We ran r2SCAN+rVV10 on C12H11NO6 (space group No. 2) and found that its energy above hull (E_hull) is 356 meV atom⁻¹, its E_coh is 4.96 eV atom⁻¹ and its crystal density is 1.57 g/cm³.
We ran r²SCAN on K5InMo4O16 (space group No. 15) and found that its energy above hull (E_hull) is 0.0 meV atom⁻¹, its E_coh is 5.10 eV atom⁻¹ and its crystal density is 3.72 g/cm³.
We ran r²SCAN on NaAgF4 (space group No. 140) and found that its energy above hull (E_hull) is 0.0 meV atom⁻¹, its E_coh is 3.13 eV atom⁻¹ and its crystal density is 4.35 g/cm³. As measured, NaAgF4 (I4/mcm) has a density of 4.23 g/cm³ (KBrF4 type, powder, X-ray density).
When BaIrSi (space group P4/nmm) is calculated with r2SCAN+rVV10, the energy above hull (E_hull) is 0.0 meV atom⁻¹ and the crystal density is 7.18 g/cm³.
When Eu2TeI2 (space group R-3m) is calculated with r2SCAN+rVV10, the energy above hull (E_hull) is 9 meV atom⁻¹, the E_coh is 3.93 eV atom⁻¹, the crystal density is 5.72 g/cm³ and the ΔE_f with SOC is -1.876 eV atom⁻¹.
We ran r2SCAN+rVV10 on RbYPo2 (space group R-3m) and found that its energy above hull (E_hull) is 0.0 meV atom⁻¹, its E_coh is 3.90 eV atom⁻¹, its crystal density is 6.26 g/cm³ and its ΔE_f with SOC is -1.278 eV atom⁻¹.
We ran r²SCAN on RbGe3NbO9 (space group No. 188) and found that its energy above hull (E_hull) is 10 meV atom⁻¹, its E_coh is 5.32 eV atom⁻¹ and its crystal density is 4.05 g/cm³.
When AlSn4Sb5 (space group R3m) is calculated with r2SCAN+rVV10, the energy above hull (E_hull) is 127 meV atom⁻¹, the E_coh is 3.09 eV atom⁻¹, the crystal density is 4.89 g/cm³ and the ΔE_f with SOC is 0.070 eV atom⁻¹.
When Gd2Ni2O5 (space group P4/mmm) is calculated with r2SCAN+U, the energy above hull (E_hull) is 276 meV atom⁻¹ and the crystal density is 8.18 g/cm³.
We ran r2SCAN+rVV10 on K2NaScBr6 (space group No. 14) and found that its energy above hull (E_hull) is 0.0 meV atom⁻¹, its E_coh is 3.57 eV atom⁻¹ and its crystal density is 3.42 g/cm³.
We ran r2SCAN+rVV10 on C14H7NaO8 (space group P-1) and found that its energy above hull (E_hull) is 170 meV atom⁻¹, its E_coh is 5.56 eV atom⁻¹ and its crystal density is 1.90 g/cm³.
We ran r²SCAN on zircon-type SmAsO4 (remark: 4f levels left out) and found that its energy above hull (E_hull) is 0.0 meV atom⁻¹ and its crystal density is 5.79 g/cm³.
We ran r²SCAN on BaLa2GeN4 (space group No. 63) and found that its energy above hull (E_hull) is 51 meV atom⁻¹, its E_coh is 5.17 eV atom⁻¹ and its crystal density is 6.34 g/cm³.
We ran r2SCAN+U on Na2AcPuO6 (space group No. 14) and found that its energy above hull (E_hull) is 51 meV atom⁻¹ and its crystal density is 6.83 g/cm³.
When Pb2CuPuO8 (space group No. 12) is calculated with r2SCAN+U, the energy above hull (E_hull) is 48 meV atom⁻¹, the crystal density is 8.47 g/cm³ and the ΔE_f with SOC is -1.533 eV atom⁻¹.
When Rb2MgPu3O12 (space group No. 2) is calculated with r2SCAN+U, the energy above hull (E_hull) is 69 meV atom⁻¹ and the crystal density is 6.04 g/cm³.